tetragonal thorium diarsenide | DFT-r2SCAN | colour CIELAB (L*) 64 | colour CIELAB (a*) 7 | colour CIELAB (b*) -10 | colour CIELAB (C*) 12
orthorhombic Y2Pt3Zn in No. 69 | DFT-r2SCAN | colour CIELAB (L*) 75 | colour CIELAB (a*) 0.00 | colour CIELAB (b*) 0.00 | colour CIELAB (C*) 0.00
hexagonal Sr2IrIn3 in No. 194 | DFT-r2SCAN | colour CIELAB (L*) 78 | colour CIELAB (a*) -2 | colour CIELAB (b*) 2 | colour CIELAB (C*) 2
tetragonal Ag9In2Bi in No. 123 | DFT-r2SCAN | colour CIELAB (L*) 88 | colour CIELAB (a*) 3 | colour CIELAB (b*) 3 | colour CIELAB (C*) 4
Hf4AlSn in I422 | DFT-r2SCAN | colour CIELAB (L*) 73 | colour CIELAB (a*) 2 | colour CIELAB (b*) -4 | colour CIELAB (C*) 4
cubic Co2TiGe in No. 225 | DFT-r2SCAN | colour CIELAB (L*) 78
orthorhombic LaSnGe in No. 63 | DFT-r2SCAN | colour CIELAB (L*) 75 | colour CIELAB (a*) 0.00 | colour CIELAB (b*) 3 | colour CIELAB (C*) 3
tetragonal La2Pt4AgGe3 in No. 115 | DFT-r2SCAN | colour CIELAB (L*) 73 | colour CIELAB (a*) 3 | colour CIELAB (b*) 1 | colour CIELAB (C*) 3
cubic YMnCo4 in No. 216 | DFT-r2SCAN | colour CIELAB (L*) 83 | colour CIELAB (a*) 0.00 | colour CIELAB (b*) 4 | colour CIELAB (C*) 4
orthorhombic Hf2B3 in No. 63 | DFT-r2SCAN | colour CIELAB (L*) 73 | colour CIELAB (a*) 0.00 | colour CIELAB (b*) 0.00 | colour CIELAB (C*) 0.00
rhombohedral Zr2Al4C5 in No. 166 | DFT-r2SCAN | colour CIELAB (L*) 66 | colour CIELAB (a*) 9 | colour CIELAB (b*) 19 | colour CIELAB (C*) 21
tetragonal AgCuF4 in No. 140 | r2SCAN+U | colour CIELAB (L*) 34 | colour CIELAB (a*) -16 | colour CIELAB (b*) -6 | colour CIELAB (C*) 17
Ag5SnSe6 in C2/m | DFT-r2SCAN | colour CIELAB (L*) 60 | colour CIELAB (a*) 12 | colour CIELAB (b*) 8 | colour CIELAB (C*) 14
Y2Sc3 in I4/mmm | DFT-r2SCAN | colour CIELAB (L*) 76 | colour CIELAB (a*) 0.00 | colour CIELAB (b*) 7 | colour CIELAB (C*) 7
orthorhombic LaNiPdAl5 in No. 44 | DFT-r2SCAN | colour CIELAB (L*) 80 | colour CIELAB (a*) -2 | colour CIELAB (b*) 1 | colour CIELAB (C*) 3
tetragonal Au7ZnIn2Sb2 in No. 139 | DFT-r2SCAN | colour CIELAB (L*) 92 | colour CIELAB (a*) -2 | colour CIELAB (b*) 8 | colour CIELAB (C*) 8
orthorhombic LiTlTeSe3 in No. 63 | r2SCAN+rVV10 | colour CIELAB (L*) 79 | colour CIELAB (a*) -3 | colour CIELAB (b*) 6 | colour CIELAB (C*) 6
orthorhombic Pd3BiSe in No. 74 | DFT-r2SCAN | colour CIELAB (L*) 80 | colour CIELAB (a*) 0.00 | colour CIELAB (b*) 10 | colour CIELAB (C*) 10
Ca2In6Ga in Cmmm | DFT-r2SCAN | colour CIELAB (L*) 88 | colour CIELAB (a*) 1 | colour CIELAB (b*) -1 | colour CIELAB (C*) 1
hexagonal ScNb6Sn6 in No. 191 | DFT-r2SCAN | colour CIELAB (L*) 75 | colour CIELAB (a*) 2 | colour CIELAB (b*) 3 | colour CIELAB (C*) 3
orthorhombic TaVB in No. 62 | DFT-r2SCAN | colour CIELAB (L*) 78 | colour CIELAB (a*) 0.00 | colour CIELAB (b*) 4 | colour CIELAB (C*) 4
La12Ni6Sn in Im-3 | DFT-r2SCAN | colour CIELAB (L*) 79 | colour CIELAB (a*) 0.00 | colour CIELAB (b*) 3 | colour CIELAB (C*) 3
rhombohedral Ba2AuGa in No. 160 | r2SCAN+rVV10 | colour CIELAB (L*) 80 | colour CIELAB (a*) -3 | colour CIELAB (b*) 10 | colour CIELAB (C*) 10
MgRh3In3 in R-3m | DFT-r2SCAN | colour CIELAB (L*) 82 | colour CIELAB (a*) -2 | colour CIELAB (b*) 9 | colour CIELAB (C*) 9